We ran PBEsol+DMFT on ordered WVS2.5Te1.5 [P3m1] and found that its γ is 23.940 mJ/(mol K²). We ran PBEsol+DMFT on WNbB [Cmcm] and found that its γ is 2.481 mJ/(mol K²). When the Al2Ni2CoTi(0 1 0) surface [Cmmm] (12.4 Å thick film) is calculated with PBEsol+DMFT, the γ is 9.006 mJ/(mol K²). We ran PBEsol+DMFT on AlCoGe [P4/nmm] (ε_biax = +2% in the (110) plane) and found that its γ is 6.591 mJ/(mol K²). When LaRhNiGa2 [P4/nmm] is calculated with PBEsol+DMFT, the γ is 7.830 mJ/(mol K²). We ran PBEsol+DMFT on ordered Hf1.5Ti0.5O [C2/m] (same cell size and shape as Hf3ZrO2) and found that its γ is 2.658 mJ/(mol K²). When ordered Zr0.5Ti0.5Co [Fm-3m] is calculated with PBEsol+DMFT, the γ is 10.282 mJ/(mol K²). We ran PBEsol+DMFT on a (010)-oriented film of MoTaSi (~12 Å thick ({100} of the parent tetragonal lattice), outermost Ta replaced by V) and found that its γ is 8.739 mJ/(mol K²). When ZnV4C2P [P-6m2] (same cell size and shape as V4AlC2P) is calculated with PBEsol+DMFT, the γ is 9.416 mJ/(mol K²). When InTi4SiN2 [P-6m2] is calculated with PBEsol+DMFT, the γ is 13.088 mJ/(mol K²). We ran PBEsol+DMFT on Ni2ZrSi2 [I4/mmm] and found that its γ is 6.260 mJ/(mol K²). When NbOF2 [P4/mmm] is calculated with PBEsol+DMFT, the γ is 31.412 mJ/(mol K²).